First-principles data

formula & space group & case & functional & longest distance from Te to its first shell of neighbours [Å] & strain normal to the (001) plane [%] \\
\hline
alpha-As2Te3 & #12 & +1% biaxial strain in the (001) plane & HSE06+D3 & 3.275 & -0.746 \\